Calculated properties

eitelite Na2Mg(CO3)2, electrons in the conduction band by r2SCAN + spin-orbit coupling => (PF/τ)_max (300 K) 4.7 ×10¹⁰ W/(m K² s), (PF/τ)_max (600 K) 13 ×10¹⁰ W/(m K² s), (PF/τ)_max (900 K) 22 ×10¹⁰ W/(m K² s)
cubic Na3Sb (Fm-3m), holes by r2SCAN + spin-orbit coupling (remark: The undoped crystal's own electrons and holes change the coefficient by 10 μV/K or more up to 10¹⁸ per cm³ at 900 K, and the second set's often at heavier doping and lower temperature too. Those values hang on the gap, and on giving electrons and holes the same relaxation time. r2SCAN usually makes a gap too narrow. HSE06 gives these bands a gap of 0.96 eV) => (PF/τ)_max (300 K) 10 ×10¹⁰ W/(m K² s), (PF/τ)_max (600 K) 34 ×10¹⁰ W/(m K² s), (PF/τ)_max (900 K) 60 ×10¹⁰ W/(m K² s)
BaAl2O(BO3)2 (R32), electrons in the conduction band by HSE06 + spin-orbit coupling => (PF/τ)_max (300 K) 3.1 ×10¹⁰ W/(m K² s), (PF/τ)_max (600 K) 8.5 ×10¹⁰ W/(m K² s), (PF/τ)_max (900 K) 15 ×10¹⁰ W/(m K² s)
Li2SnSe3 (Cc), electrons in the conduction band by HSE06 + spin-orbit coupling => max. power factor/τ (Seebeck magnitude ≥ 100 μV/K, T = 300 K) 2.5 ×10¹⁰ W/(m K² s), max. power factor/τ (Seebeck magnitude ≥ 100 μV/K, T = 600 K) 14 ×10¹⁰ W/(m K² s)
osmium digermanide (C2/m), holes by r2SCAN + spin-orbit coupling (remark: The undoped crystal's own electrons and holes change the coefficient by 10 μV/K or more up to 10²⁰ per cm³ at 300 K, up to 10²⁰ at 600 K and up to 10²¹ at 900 K, and the second set's often at heavier doping and lower temperature too. Those values hang on the overlap, and on giving electrons and holes the same relaxation time. HSE06 gives these bands a gap of 0.22 eV) => max. power factor/τ (Seebeck magnitude ≥ 100 μV/K, T = 600 K) 33 ×10¹⁰ W/(m K² s), max. power factor/τ (Seebeck magnitude ≥ 100 μV/K, T = 900 K) 45 ×10¹⁰ W/(m K² s)
Y2TiSnO7 (Imma), electrons by HSE06 + spin-orbit coupling => (PF/τ)_max (300 K) 4.6 ×10¹⁰ W/(m K² s), (PF/τ)_max (600 K) 12 ×10¹⁰ W/(m K² s), (PF/τ)_max (900 K) 17 ×10¹⁰ W/(m K² s)
MgZr4O9 (C2/m), holes by HSE06 + spin-orbit coupling (remark: The holes are so heavy that they may hop rather than move in bands, which the calculation assumes) => (PF/τ)_max (300 K) 1.6 ×10¹⁰ W/(m K² s), (PF/τ)_max (600 K) 2.0 ×10¹⁰ W/(m K² s)
half-Heusler LuNiBi, electrons in the conduction band by r2SCAN + spin-orbit coupling (remark: The undoped crystal's own electrons and holes change the coefficient by 10 μV/K or more up to 10¹⁹ per cm³ at 300 K, up to 10²⁰ at 600 K and up to 10²⁰ at 900 K, and the second set's often at heavier doping and lower temperature too. Those values hang on the gap, and on giving electrons and holes the same relaxation time. HSE06 gives these bands a gap of 0.09 eV) => (PF/τ)_max (300 K) 23 ×10¹⁰ W/(m K² s), (PF/τ)_max (600 K) 56 ×10¹⁰ W/(m K² s), (PF/τ)_max (900 K) 94 ×10¹⁰ W/(m K² s)
Ca3BiSb (Pmmn), holes by HSE06 + spin-orbit coupling => (PF/τ)_max (300 K) 3.0 ×10¹⁰ W/(m K² s), (PF/τ)_max (600 K) 7.9 ×10¹⁰ W/(m K² s), (PF/τ)_max (900 K) 12 ×10¹⁰ W/(m K² s)
paraelectric SbSI (Pnma), holes by HSE06 + spin-orbit coupling => (PF/τ)_max (300 K) 15 ×10¹⁰ W/(m K² s), (PF/τ)_max (600 K) 35 ×10¹⁰ W/(m K² s), (PF/τ)_max (900 K) 49 ×10¹⁰ W/(m K² s)
CaLa4Cu6S10 (P-1), holes by HSE06 + spin-orbit coupling => max. power factor/τ (Seebeck magnitude ≥ 100 μV/K, T = 300 K) 6.1 ×10¹⁰ W/(m K² s)
RbGeBr3 (Pna21), electrons by r2SCAN + spin-orbit coupling => (PF/τ)_max (300 K) 17 ×10¹⁰ W/(m K² s), (PF/τ)_max (600 K) 49 ×10¹⁰ W/(m K² s), (PF/τ)_max (900 K) 80 ×10¹⁰ W/(m K² s)
InSbSe (Cm), electrons in the conduction band by HSE06 + spin-orbit coupling => (PF/τ)_max (300 K) 8.7 ×10¹⁰ W/(m K² s), (PF/τ)_max (600 K) 29 ×10¹⁰ W/(m K² s), (PF/τ)_max (900 K) 48 ×10¹⁰ W/(m K² s)
Ca3SnF2 (Cmcm), electrons in the conduction band by HSE06 + spin-orbit coupling => (PF/τ)_max (300 K) 14 ×10¹⁰ W/(m K² s), (PF/τ)_max (600 K) 39 ×10¹⁰ W/(m K² s), (PF/τ)_max (900 K) 62 ×10¹⁰ W/(m K² s)
BaZr2F10 (C2/c), holes by r2SCAN + spin-orbit coupling (remark: The holes are so heavy that they may hop rather than move in bands, which the calculation assumes) => (PF/τ)_max (600 K) 3.3 ×10¹⁰ W/(m K² s), (PF/τ)_max (900 K) 3.5 ×10¹⁰ W/(m K² s)
HgCdTe2 (P-4m2), electrons by r2SCAN + spin-orbit coupling (remark: The undoped crystal's own electrons and holes change the coefficient by 10 μV/K or more up to 10¹⁸ per cm³ at 600 K and up to 10¹⁹ at 900 K, and the second set's often at heavier doping and lower temperature too. Those values hang on the gap, and on giving electrons and holes the same relaxation time. r2SCAN usually makes a gap too narrow. HSE06 gives these bands a gap of 0.45 eV) => (PF/τ)_max (300 K) 0.49 ×10¹⁰ W/(m K² s), (PF/τ)_max (600 K) 1.8 ×10¹⁰ W/(m K² s), (PF/τ)_max (900 K) 4.3 ×10¹⁰ W/(m K² s)
Ba2CaP2 (P21/c), electrons in the conduction band by HSE06 + spin-orbit coupling => (PF/τ)_max (300 K) 6.9 ×10¹⁰ W/(m K² s), (PF/τ)_max (600 K) 14 ×10¹⁰ W/(m K² s), (PF/τ)_max (900 K) 18 ×10¹⁰ W/(m K² s)
NaIO2F2 (Cmcm), holes by r2SCAN + spin-orbit coupling => (PF/τ)_max (300 K) 43 ×10¹⁰ W/(m K² s), (PF/τ)_max (600 K) 50 ×10¹⁰ W/(m K² s), (PF/τ)_max (900 K) 51 ×10¹⁰ W/(m K² s)
BiSb3Te3S3 (Cm), electrons in the conduction band by HSE06 + spin-orbit coupling => max. power factor/τ (Seebeck magnitude ≥ 100 μV/K, T = 300 K) 1.9 ×10¹⁰ W/(m K² s), max. power factor/τ (Seebeck magnitude ≥ 100 μV/K, T = 600 K) 7.0 ×10¹⁰ W/(m K² s), max. power factor/τ (Seebeck magnitude ≥ 100 μV/K, T = 900 K) 22 ×10¹⁰ W/(m K² s)
AsS2 (P21), holes by HSE06 + spin-orbit coupling => (PF/τ)_max (300 K) 5.6 ×10¹⁰ W/(m K² s), (PF/τ)_max (600 K) 14 ×10¹⁰ W/(m K² s), (PF/τ)_max (900 K) 19 ×10¹⁰ W/(m K² s)
wurtzite gallium antimonide (P63mc), electrons in the conduction band by r2SCAN + spin-orbit coupling (remark: The undoped crystal's own electrons and holes change the coefficient by 10 μV/K or more up to 10¹⁸ per cm³ at 600 K and up to 10¹⁹ at 900 K, and the second set's often at heavier doping and lower temperature too. Those values hang on the gap, and on giving electrons and holes the same relaxation time. r2SCAN usually makes a gap too narrow. HSE06 gives these bands a gap of 0.50 eV) => max. power factor/τ (Seebeck magnitude ≥ 100 μV/K, T = 300 K) 3.1 ×10¹⁰ W/(m K² s), max. power factor/τ (Seebeck magnitude ≥ 100 μV/K, T = 600 K) 67 ×10¹⁰ W/(m K² s)
GaAlP2 (I-42d), holes by HSE06 + spin-orbit coupling => (PF/τ)_max (300 K) 18 ×10¹⁰ W/(m K² s), (PF/τ)_max (600 K) 48 ×10¹⁰ W/(m K² s), (PF/τ)_max (900 K) 86 ×10¹⁰ W/(m K² s)
ZrSn2O6 (P-31m), electrons in the conduction band by HSE06 + spin-orbit coupling => (PF/τ)_max (300 K) 17 ×10¹⁰ W/(m K² s), (PF/τ)_max (600 K) 42 ×10¹⁰ W/(m K² s), (PF/τ)_max (900 K) 65 ×10¹⁰ W/(m K² s)
BaCaGeO4 (P21/m), electrons in the conduction band by HSE06 + spin-orbit coupling => (PF/τ)_max (300 K) 2.8 ×10¹⁰ W/(m K² s), (PF/τ)_max (600 K) 7.6 ×10¹⁰ W/(m K² s), (PF/τ)_max (900 K) 14 ×10¹⁰ W/(m K² s)